r2SCAN meta-GGA run on Mg4NF5 (C2/m) finished: √⟨u_a²⟩ of Mg at 298 K = 0.077 angstrom, Mg rms displacement from equilibrium along b, ⟨u_b²⟩^(1/2), at 298 K = 0.079 angstrom, u_rms of Mg along c at 298 K = 0.094 angstrom, √⟨u_a²⟩ of N at 298 K = 0.072 angstrom, N rms displacement from equilibrium along b, ⟨u_b²⟩^(1/2), at 298 K = 0.071 angstrom, u_rms of N along c at 298 K = 0.082 angstrom
HSE06 hybrid DFT run on tetragonal Al2AuAgTe4 (I-4) finished: computed electronic band gap = 1.6 eV
r2SCAN meta-GGA run on orthorhombic SnIn2Au2Ag7 (Imm2) finished: mean Bader charge on silver atoms = -0.05 e, mean Bader charge on gold atoms = -0.58 e, mean Bader charge on indium atoms = 0.63 e, mean Bader charge on tin atoms = 0.25 e
r2SCAN meta-GGA run on triclinic ordered In0.25Ga0.625Al0.125 (P-1) finished: indium 5s occupation number per atom = 1.2, normalized first moment of the occupied In 5s projected density of states about EF = -4.77 eV, indium 5p occupation number per atom = 1.6, normalized first moment of the occupied In 5p projected density of states about EF = -3.90 eV, gallium 4s occupation number per atom = 1.2, normalized first moment of the occupied Ga 4s projected density of states about EF = -5.75 eV
r2SCAN+rVV10 run on rhombohedral MgLi2GeBr6 (R3) finished: me* (∥ ab) = 2.0 m0, c-axis electron effective mass = 0.84 m0
CAM-B3LYP run on rhombohedral Zn4KP3 (R-3m), As_P defect (6-fold site), 1 out of 12 finished: computed maximum gap around the Fermi energy = 3.730 eV, computed gap between the highest occupied and lowest unoccupied levels = 3.730 eV
BEEF-vdW run on LaYAgCu (P4mm), (110) surface, 10.0 Å film finished: workfunction = 3.2 eV
r2SCAN meta-GGA run on tetragonal Ti3Te (I-4), (101) slab, Te-terminated, with Ti beneath finished: workfunction = 3.6 eV
HISS run on rhombohedral Al2In2P3Sb (R3m), +2% biaxial strain parallel to (11-20) (remark: without LO-TO splitting) finished: highest phonon wavenumber at q = 0 (without LO–TO splitting) = 437 cm⁻¹
r2SCAN+U+rVV10 run on monoclinic WRbOBr4 (C2/m) finished: largest on-site spin moment (sphere-integrated) = 0.44 μB
LDA+U run on orthorhombic UAg2O4 (Cmmm) finished: mean atomic volume = 15 Å³ per atom
r2SCAN meta-GGA run on orthorhombic MgVO5As (P2_12_12_1) finished: Mg RMS displacement per axis at 0 K = 0.060 angstrom, V RMS displacement per axis at 0 K = 0.040 angstrom, As RMS displacement per axis at 0 K = 0.037 angstrom, O RMS displacement per axis at 0 K = 0.060 angstrom
r2SCAN+rVV10 and HSE06 run on monoclinic C8H4MnO4 (P2/c) finished: wavenumber of the most intense infrared band = 1541 cm⁻¹, integrated intensity of the strongest infrared absorption band = 2453 km/mol, total infrared absorption intensity = 5619 km/mol, highest polar longitudinal optical phonon frequency = 3202 cm⁻¹
r2SCAN with HSE06 band edges run on Y4Si2O7S3 (I41/amd), N on S's site, site 16f at 0.35 0 0 finished: unpaired-spin count for q = 0 = 1, unpaired-spin count for q = -1 = 0.00
r2SCAN meta-GGA run on orthorhombic Au6Pd5Zr (Cmmm) finished: zirconium 4d occupation number per atom = 2.8, normalized first moment of the occupied Zr 4d projected density of states about EF = -3.63 eV, palladium 4d occupation number per atom = 9.4, normalized first moment of the occupied Pd 4d projected density of states about EF = -2.44 eV, gold 5d occupation number per atom = 9.7, normalized first moment of the occupied Au 5d projected density of states about EF = -4.61 eV
r2SCAN meta-GGA run on B2 MgTl (Pm-3m) finished: wavelength at the reflectance minimum = 550 nm, reflectivity at the bottom of the spectral dip = 25 %